Compound; Case; Functional; log10 of the Na tracer diffusion coefficient (or its upper bound) at 600 K with 2% Na vacancies, from MD with a DFT-corrected potential [cm²/s]; log Na-ion conductivity (or upper bound) at 600 K with 2% Na vacancies [log₁₀ of S/cm]
α-sodium tetrathioantimonate; element: Na, temperature: 600, vacancies: 2; PET-MAD corrected by r²SCAN, by classical dynamics; -5.43; -0.38